First-principles data

According to r2SCAN, Sc2MnCuCd4 intermetallic (space group Amm2, #38) has a near-Fermi-level density of states (DOS, window half-width ≈ 0.2 eV) of 0.543 states/eV per atom, a spin polarization near EF of -11.97 % and a largest single-site spin moment (m_max) of 3.797 μ_B.

According to r2SCAN, the lithium zinc rhodium fluoride Li2ZnRhF8 (space group Cmmm, #65) has a hole effective density of states (Nv) at 300 K of 3.5e+20 per cm³, a valence-band separation Ev1 − Ev2 within the VBM spin channel of 0.01 eV and a magnitude of the VBM offset between spin channels of 0.16 eV.

At the r2SCAN level, Co5B2P (space group I4/mcm, #140) shows an intraband plasma frequency of 3.05 eV, an rms Fermi velocity ⟨v_F²⟩^(1/2) of 2.69 ×10⁵ m/s, a ρλ of 19.6 ×10⁻¹⁶ Ω m², a plasma frequency along the direction where it is lowest of 2.82 eV, a Drude plasma energy (maximum over directions) of 3.16 eV and a resistivity–mean free path product along the best axis of 18.5 ×10⁻¹⁶ Ω m².

At the r2SCAN level, Zr2PtGa (space group P21/m) shows an imaginary dielectric function ε2 (interband only) at 3 eV of 11 and an imaginary dielectric function ε2 (interband only) at 5 eV of 10.

According to r2SCAN shifted to the HSE06 gap, the rubidium sodium europium fluoride Rb2NaEuF6 (space group I4/m, #87) has a direct absorption edge (α = 1 μm⁻¹) of 7.30 eV, a calculated offset of the absorption onset above the band gap of 2.09 eV, a direct absorption edge (α = 10 μm⁻¹) of 8.63 eV, an absorption coefficient at 589 nm from direct transitions of 0.00 per μm and a η_max of an ideal 0.5 μm thick solar cell (direct transitions only) of 0.0 %.

At the r2SCAN level, Au6Ge2Sb (space group C2/m, #12) shows an electronic density of states at the Fermi level N(EF) of 0.35 per eV per atom.

At the r2SCAN+rVV10 level, Cu3Au(111) on Sn-ended Zr2SnC(0001) (211 MAX structure) shows a work of separation (WoS) of 2.30 J/m2, an adhesion work (no more than twice the surface energy of the metal) of 2.30 J/m2, a wetting angle of 66 degrees and a vertical distance across the interface of 2.34 Å.

At the r2SCAN level, UPdGe (space group Pnma) shows an elastic stiffness constant C11 of 111 GPa, an elastic stiffness constant C12 of 61.2 GPa, an elastic stiffness constant C13 of 77.0 GPa, an elastic stiffness constant C22 of 200 GPa, an elastic stiffness constant C23 of 96.0 GPa and an elastic stiffness constant C33 of 194 GPa.

According to r2SCAN+rVV10, ulexite (NaCaB5O6(OH)6·5H2O) has a calculated band gap of 5.8 eV.

According to r2SCAN, Ta6Cu8Be15 intermetallic (space group Fm-3m, #225) has a CIELAB lightness L* of 80, a CIELAB a* of 0.00, a CIELAB b* of 5 and a chroma in the CIE L*a*b* colour space of 5.

According to r2SCAN+U+rVV10, the thallium manganese chloride TlMnCl4 (space group Cccm, #66) has a me* (DOS) of 5.7 m_0, a Nc at 300 K of 3.5e+20 per cm³, an energy difference from the first conduction band to the next with the same spin of 0.04 eV, a hole effective mass of 2.1 m_0, a valence-band density-of-states effective mass of 4.8 m_0 and a hole effective density of states (Nv) at 300 K of 2.6e+20 per cm³.

At the r2SCAN+rVV10 level, W2CrSe4S2 (space group Pc, #7) shows a shear modulus of elasticity of 35.1 GPa, an elastic modulus of 85.5 GPa, a ν of 0.22, a crystal density of 7.58 g/cc, an inverse volume compressibility of 39.0 GPa and a universal anisotropy index A^U of 4.4.

According to r2SCAN + spin-orbit coupling, the palladium gold fluoride PdAu2F6 (space group P-1, #2) (remark: The undoped crystal's own electrons and holes change the coefficient by 10 μV/K or more up to 10²⁰ per cm³ at 600 K and up to 10²¹ at 900 K, and the second set's often at heavier doping and lower temperature too. Those values, of which some even have their sign reversed, hang on the gap, and on giving electrons and holes the same relaxation time. r2SCAN usually makes a gap too narrow. HSE06 gives these bands a gap of 1.90 eV; The holes are so heavy that they may hop rather than move in bands, which the calculation assumes) has an intrinsic thermopower along the third most conductive direction at 300 K of -46 μV/K, an intrinsic thermopower along the third most conductive direction at 600 K of 3 μV/K and an intrinsic thermopower along the third most conductive direction at 900 K of 10 μV/K.

According to r2SCAN, Ca2Ni15Cu2 intermetallic (space group R-3m, #166) has an electronic density of states at the Fermi level N(EF) of 0.97 per eV per atom.

According to r2SCAN+U and HSE06, Cr3P4O14 (space group P-1, #2) has a static k value of 7.

According to r2SCAN, the yttrium aluminum silicide Y4AlSi4 (space group C2/m, #12) has a reflectance at a wavelength of 450 nm of 47 %, a reflectance at a wavelength of 550 nm of 48 %, a reflectance at a wavelength of 633 nm of 48 % and a reflectance at a wavelength of 650 nm of 48 %.

According to SCAN, NiBi2 intermetallic (space group C2/m, #12) (+2.4% uniaxial strain parallel to [001]) has a near-Fermi-level density of states (DOS, window half-width ≈ 0.2 eV) of 0.470 states/eV per atom.

According to r2SCAN+rVV10, C10H5IO3 (space group P-1, #2) has a band gap pressure coefficient of -170 meV/GPa, a calculated slope of Eg versus the natural logarithm of volume of 2.38 eV, a calculated volume deformation potential of the minimum direct band gap of 2.03 eV and an inverse volume compressibility of 14.0 GPa.

According to r2SCAN, FeAsSe (space group P21) has a ratio of bulk modulus to shear modulus of 1.21, a speed of longitudinal sound waves of 6.18 km/s, a S-wave velocity VS of 3.88 km/s, a mean acoustic wave velocity of 4.27 km/s, a θD of 507 K and an amorphous limit of the lattice thermal conductivity of 1.2 W/mK.

According to r2SCAN, Ba3Si4 (space group Cmcm) has a mean atomic volume of 32 Å³/atom.

According to r2SCAN, the nickel gallium germanide Ni9Ga2Ge (space group P4/mmm, #123) has a mean atomic volume of 11 Å³/atom.

At the r2SCAN+rVV10 level, BiNpBr6 (space group C2/m) shows an average QTAIM atomic volume of Bi of 21.9 Å³, an average QTAIM atomic volume of Np of 21.9 Å³ and an average QTAIM atomic volume of Br of 39.1 Å³.

At the r2SCAN level, LaPd2F8 (space group C2/m) shows an enthalpy of formation of -2.5 eV per atom.

At the PBEsol level, MgSc2In intermetallic (space group C2/m, #12) shows a near-Fermi-level density of states (DOS, window half-width ≈ 0.4 eV) of 0.871 states/eV per atom.